First-principles data

1. HfTe₂ in P3̄m1: PBE+D3(BJ) energy of formation -0.82 eV per atom
2. LaLiGe in P6₃mc: DFT (PBEsol) energy of formation -0.67 eV per atom
3. potassium Kurrol's salt (KPO₃): r2SCAN meta-GGA energy of formation -2.45 eV per atom [expt.: formation enthalpy = -1246 kJ/mol (monoclinic)]
4. Cu6Sb in P4/mmm: DFT (PBEsol) energy of formation 0.09 eV per atom
5. Pr₂Os₃B₅ in C2: r2SCAN meta-GGA energy of formation -0.29 eV per atom
6. VNBr₂ in C2/m: r2SCAN+rVV10 energy of formation -1.02 eV per atom
7. TiWCo₆ in P6̄m2: r2SCAN meta-GGA energy of formation -0.01 eV per atom
8. Nb₂Zr₂CN in P4mm: RPBE energy of formation -0.60 eV per atom
9. 4H-ZnS, started as P63mc: DFT (PBEsol) energy of formation -0.81 eV per atom [expt.: ZnS (phase not stated): formation enthalpy = -205.6 kJ/mol, or -1.065 eV/atom (298 K)]
10. Na₂Be(CO₃)₂ in C2: r2SCAN meta-GGA energy of formation -1.97 eV per atom
11. YTh in P4/mmm: DFT (PBEsol) energy of formation 0.05 eV per atom
12. Ra₂MgTeO₆ in P6₃mc: r2SCAN meta-GGA energy of formation -2.42 eV per atom